* CoO₆Sr₂Ta (Fm3̄m), Co vacancy defect: r2SCAN with HSE06 band edges (remark: further charges may be stable) (3−/+) charge transition level above the VBM 1.23 eV, (3−/+) charge transition level below the CBM 2.75 eV
* C₂₁H₁₄BrFO₂S (P1̄): r2SCAN+rVV10 splitting of the top two valence bands 0.23 eV
* RhTa₃Zr₂ (P6₃/mmc): DFT (r2SCAN) average net Bader charge per Zr atom 1.33 e, average net Bader charge per Ta atom -0.23 e, average net Bader charge per Rh atom -1.95 e
* O₃PoRa (P2₁/m): r2SCAN+rVV10 DOS effective mass md* of the conduction band 2.8 m₀, NC (300 K) 1.2e+20 per cm³, energy of the next conduction band above the lowest one 1.06 eV, effective mass (holes) 0.54 m₀, density of states effective mass of holes 3.3 m₀, hole effective density of states (Nv) at 300 K 1.5e+20 per cm³
* Ag₅Pd₆S (Immm): DFT (r2SCAN) absorption cross section per particle volume (C_abs/V) for a small sphere immersed in water, 400 to 700 nm 20 μm²/μm³, absorption cross section per particle volume (C_abs/V) for a small sphere immersed in water, 700 to 1350 nm 5.1 μm²/μm³
* Ba2MnTiO6 (R-3m): r2SCAN+U conduction-band effective mass 14.00 m₀
* SrPdPO5 (C2/c), Ag substituting for Pd, 1 in 4: DFT (r2SCAN) (remark: doubtful: a missing or small moment may come from starting with too little spin, or none) density of states within about 0.4 eV of the Fermi energy 0.255 states/eV per atom
* CaMg(AsO4)F (C2/c), N on O's site, site 8f at 0.11 0.22 0.62, in the growth that favours it most: r2SCAN with HSE06 band edges E_f(q = +1, EF = E_VBM) 1.94 eV, E_f(q = 0, EF = E_VBM) 3.59 eV, E_f(q = -1, EF = E_VBM) 6.50 eV
* BaSn₃ (P6₃/mmc): DFT (r2SCAN) Ba phonon band center 71 cm-1, Sn phonon band center 85 cm-1
* ferroelectric orthorhombic HfO₂, interstitial Cu: hybrid DFT (HSE06) (remark: further charges may be stable) ZPL energy for electron capture by the +2 charge state 4.06 eV, relaxation energy E_rel (electron capture, initial charge +2) 1.30 eV, PL peak position for radiative electron capture by the +2 charge state 2.77 eV, photoluminescence linewidth at 300 K for recombination of a conduction-band electron with the defect in charge state +2 0.75 eV
* Ca₆HfO₈ (Fm3̄m): DFT (r2SCAN) average Bader volume of Ca 11.9 Å³, average Bader volume of Hf 9.8 Å³, average Bader volume of O 16.7 Å³
* CGa₂NTi₄ (P3̄m1): DFT (r2SCAN) density of states at the Fermi level 0.44 per eV per atom
* AlMoW₆ (R3̄m): PBEsol+DMFT largest persistent d-electron local moment in the paramagnet 0.017 Bohr magnetons, largest instantaneous d-shell moment m_inst 1.705 Bohr magnetons, quasiparticle mass enhancement factor m*/mb 1.005
* PdSn₃ (Cmcm): DFT (r2SCAN) total DOS at the Fermi energy calculated with SOC 0.44 per eV per atom
* Au₂BaLaSn₂ (P3̄m1): DFT (r2SCAN) absorption cross section per particle volume (C_abs/V) for a small sphere immersed in water, 400 to 700 nm 21 μm²/μm³, absorption cross section per particle volume (C_abs/V) for a small sphere immersed in water, 700 to 1350 nm 5.5 μm²/μm³
* Ni4Pt4Cu (I4/mmm): DFT (r2SCAN) reflectance at 450 nm 60 %, reflectance at 550 nm 67 %, reflectance at 633 nm 70 %, reflectance at 650 nm 70 %
* FeH₆O₆P₃ (R3̄): r2SCAN+rVV10 average Bader volume of Fe 7.5 Å³, average Bader volume of H 8.1 Å³, average Bader volume of P 4.5 Å³, average Bader volume of O 15.4 Å³
* Co₄ScZn (F4̄3m): DFT (r2SCAN) unscreened free-carrier plasma energy ħω_p 4.47 eV, energy of the lowest plasmon mode 14.03 eV, localized surface plasmon resonance quality factor −ε1/ε2 at 633 nm 0.59, solar absorptance of an opaque sample 35 %, T_vis of a 10 nm film 26 %, mean ε2 over 800–2500 nm (interband only, no Drude term) 53
* B₂Pd₁₃ (P1̄): DFT (r2SCAN) imaginary part of the interband dielectric function averaged over 800–2500 nm 41.5, ⟨σ_abs⟩/V over the 700–1350 nm band for a small sphere in H₂O 4.5 μm² per μm³, ⟨σ_abs⟩/V over the 400–700 nm band for a small sphere in H₂O 19.3 μm² per μm³
* C9H20N4 (Cmc21): r2SCAN+rVV10 DOS effective mass md* of the conduction band 4.4 m₀, NC (300 K) 2.3e+20 per cm³, energy of the next conduction band above the lowest one 0.00 eV, density of states effective mass of holes 25 m₀, hole effective density of states (Nv) at 300 K 3.2e+21 per cm³, splitting of the top two valence bands 0.00 eV
* OsO2 (P42/mnm): LAK Os spin moment 0.91 Bohr magnetons
* C₂HfSe₂Zr₃ (P3m1): DFT (r2SCAN) total DOS at the Fermi energy calculated with SOC 0.17 per eV per atom
* Al₂GaSc₂ (P4/mbm): DFT (r2SCAN) density of states at the Fermi level 0.49 per eV per atom
* amorphous C₀.₄₆Si₀.₃₅B₀.₁₁N₀.₀₈ (mass density 2.866 g cm⁻³): r2SCAN+rVV10 (remark: a learned potential made the glass) vibrational specific heat (harmonic, T = 500 K) 1.07 kJ/(kg K), vibrational specific heat (harmonic, T = 600 K) 1.16 kJ/(kg K)
* C₁₀H₁₄Cl₃NO₅ (P2₁): r2SCAN+rVV10 distance to the convex hull 300 meV/atom, cohesive energy Ec 4.41 eV atom⁻¹, theoretical density 1.69 g/cm³
* Y8GeP3Se4 (R-3m): DFT (r2SCAN) atomic volume 23.8 Å3/atom
* Lu7YO12 (I212121): DFT (r2SCAN) bulk modulus B0 161 GPa
* Sr3Rh2P (R-3c): DFT (r2SCAN) plasma frequency ωp 3.91 eV, vF,rms 5.81 ×10⁵ m/s, electrical resistivity times electron MFP 19.7 ×10⁻¹⁶ Ω m², minimum unscreened plasma frequency 1.33 eV, maximum plasma frequency 6.50 eV, figure of merit ρλ along the optimal transport axis 7.36 ×10⁻¹⁶ Ω m²
* Al₃CrTi₄ (P4/mmm): DFT (r2SCAN) product of resistivity and electron mean free path along the least favourable axis 84.4 ×10⁻¹⁶ Ω m², current spin polarisation P 33 %
* CoMo (P4/mmm), on the lattice of MoIr: DFT-PBEsol lowest optical phonon frequency at Γ (imaginary shown as negative) 116.9 cm-1
* Ce₂PbRu₂ (Cmmm): DFT (r2SCAN) mean ε2 over 800–2500 nm (interband only, no Drude term) 36
* GaLaRh₂Sb (P4/nmm): DFT (r2SCAN) plasma frequency ωp 3.47 eV, vF,rms 3.32 ×10⁵ m/s, electrical resistivity times electron MFP 14.6 ×10⁻¹⁶ Ω m², minimum unscreened plasma frequency 2.88 eV, maximum plasma frequency 3.74 eV, figure of merit ρλ along the optimal transport axis 12.4 ×10⁻¹⁶ Ω m²